Simulation summary

Crystal	Symmetry	Case	Method	Remark	Result	lab value
monetite (dibasic calcium phosphate)	P1	-	DFT (r2SCAN)	-	formation enthalpy -2.59 eV/atom	CaHPO4 (P-1): formation enthalpy = -435.2 kcal/mol (298 K)
As1 Au2 Bi1	R-3m	-	DFT (r2SCAN)	-	mean atomic volume 22.2 Å3/atom	-
Ba1 Ge1 S2	P2_1/c	-	r2SCAN+rVV10	-	mean atomic volume 26.8 Å3/atom	-
EuAu4Si2	Cmmm	-	DFT (r2SCAN)	-	density ρ 12.53 g/cm^3; energy relative to competing phases -17 meV atom⁻¹; cohesive energy (E_coh) 4.06 eV/atom; density of states at the Fermi level 0.46 per eV per atom	-
B1 Na1 O4 Zn2	I-42m	-	DFT (r2SCAN)	-	minimum B–O interatomic distance 1.49 Å; minimum Zn–O interatomic distance 1.97 Å; minimum Na–O interatomic distance 2.30 Å	-
terbium bromide (TbBr3)	P6_3/mmc	-	r2SCAN+rVV10	-	minimum Tb–Br interatomic distance 2.82 Å	-
Rb2 S4 Sr1 Th1	P2/m	-	hybrid DFT (HSE06)	-	calculated direct gap E_g^dir 3.23 eV; calculated band gap with SOC 3.20 eV; calculated min. direct gap (incl. SOC) 3.22 eV	-
Ba2P2O7	Pnma	-	DFT (r2SCAN)	-	density of states effective mass for electrons 0.57 mₑ; conduction band effective density of states N_c at 300 K 1.1e+19 per cm³; energy distance from the lowest conduction band to the next 0.51 eV; valence-band hole effective mass 4.1 mₑ; m_dh* 5.8 mₑ; effective density of states in the valence band at 300 K 3.5e+20 per cm³	-
BaPdTeO6	P312	Ba vacancy	r2SCAN with HSE06 band edges	-	no. of unpaired e⁻ (charge -1) 1; no. of unpaired e⁻ (charge -2) 0.00	-
Cd3 Ga2 La2	C2/m	-	DFT (PBEsol)	-	formation enthalpy -0.43 eV/atom	-
Au1 N12 Rb1	C2/c	-	DFT (r2SCAN)	-	hull distance 565 meV atom⁻¹; cohesive energy (E_coh) 3.91 eV/atom; density ρ 3.31 g/cm^3; SOC-corrected formation energy 0.487 eV/atom	-
B13C2 (0001)/AlF3 (0001)	-	-	r2SCAN+rVV10	this method failed a lab check: work of separation	separation work 1.50 J/m²	-
Al4 Ca2 Sr1	Immm	-	DFT (r2SCAN)	-	stiffness matrix element C11 29.7 GPa; stiffness matrix element C12 26.5 GPa; stiffness matrix element C13 27.4 GPa; stiffness matrix element C22 111 GPa; stiffness matrix element C23 20.5 GPa; stiffness matrix element C33 91.2 GPa	-
Al5As4Sb	R3m	-	DFT (PBEsol)	-	mean atomic volume 24.0 Å3/atom	-
Hf3 Mn2 S8	C2/m	at 300 K	DFT (r2SCAN)	-	a-axis lattice thermal conductivity 2.6 W m-1 K-1; lattice thermal conductivity along [010] 3.6 W m-1 K-1; lattice thermal conductivity κ_l in the c direction 4.2 W m-1 K-1	-
Br2 Cs1 In1	C2/c	-	HSE12s	-	calculated band gap E_g 2.91 eV	-
wurtzite gallium(III) nitride	-	Ar at an interstitial site	r2SCAN with HSE06 band edges	-	no. of unpaired e⁻ (charge +2) 0.00; no. of unpaired e⁻ (charge +1) 1; no. of unpaired e⁻ (charge 0) 0.00	-
Ag4 Ca5 Cu1	P4/mmm	-	DFT (r2SCAN)	-	copper 3d occupation number per atom 9.9; E_F-referenced center of mass of the occupied Cu 3d partial DOS -2.79 eV; silver 4d occupation number per atom 9.9; E_F-referenced center of mass of the occupied Ag 4d partial DOS -5.07 eV	-
Cd1 N2 Ti3	P6_3/mmc	-	DFT (r2SCAN)	-	density ρ 6.20 g/cm^3; energy relative to competing phases 20 meV atom⁻¹; cohesive energy (E_coh) 5.50 eV/atom; density of states at the Fermi level 0.29 per eV per atom	-
Al1 Mg1 Zn1	I4mm	-	DFT (PBEsol)	-	resistivity ρ at 300 K 5.3 uOhm cm	-
B1 Ce1 O5 Si1	P3_1	-	r2SCAN+U	-	Ce c-axis RMS displacement at 298 K 0.069 Å; u_rms of Ce perpendicular to c at 298 K 0.067 Å; Si c-axis RMS displacement at 298 K 0.058 Å; u_rms of Si perpendicular to c at 298 K 0.062 Å; B c-axis RMS displacement at 298 K 0.065 Å; u_rms of B perpendicular to c at 298 K 0.068 Å	-
Cd5 S4 Se1	R3m	-	r2SCAN+rVV10	-	mean atomic volume 25.7 Å3/atom	-
K3Na2SnP3	Cmce	-	r2SCAN+rVV10	-	hole mass along the a-axis 1.5 mₑ; b-axis hole effective mass 2.8 mₑ; hole eff. mass (c direction) 3.7 mₑ	-
Br6 Dy1 Li1 Rb2	Fm-3m	(110) face, outermost layer half a layer of Br, subsurface Rb2LiDyBr2	r2SCAN+rVV10	-	surface formation energy 0.25 J/m²	-
Ag1 F5 Zn1	P-1	-	DFT (r2SCAN)	-	shear modulus G 19.2 GPa; Young's modulus 45.9 GPa; Poisson coefficient 0.19; density ρ 4.69 g/cm^3; bulk modulus −V(∂P/∂V) 17.2 GPa; universal elastic anisotropy (A_U) 4.5	-
Co3 O12 Sc1 Sr6	P1	-	r2SCAN+U	-	minimum Co–O interatomic distance 1.92 Å; minimum Sc–O interatomic distance 2.11 Å; minimum Sr–O interatomic distance 2.48 Å	-
Nb1 Pt1	Amm2	-0.5% uniaxial strain along [001]	DFT (r2SCAN)	-	frequency of the lowest Γ-point optical mode (negative values denote imaginary frequencies) 75.77 cm^-1	-
Ba1 Ge1 O6 Te1	P-6c2	neutral Te vacancy, Te-rich	DFT (r2SCAN)	-	change in total magnetization 0.0 μB	-
Fe1 S1 Se1	Pmn2_1	at 600 K	DFT (r2SCAN)	-	third-order anharmonic force in classically sampled thermal configurations as a percent of the harmonic force 14; percent 4-phonon contribution to τ⁻¹ of heat-carrying phonons 8; coherences' conductivity κ_C as a percentage of total lattice thermal conductivity 1	-
Bi4 O12 Sc1 Y3	Pm	-	DFT (PBEsol)	-	electron effective mass m* 0.90 mₑ	-
In2 O6 Sc1 Y1	R3	-	DFT (r2SCAN)	-	minimum Sc–O interatomic distance 2.10 Å; minimum In–O interatomic distance 2.12 Å; minimum Y–O interatomic distance 2.20 Å	-
Mg4P6N12S	I-43m	-	DFT (r2SCAN)	-	minimum P–N interatomic distance 1.63 Å; minimum Mg–N interatomic distance 2.07 Å; minimum Mg–S interatomic distance 2.46 Å	-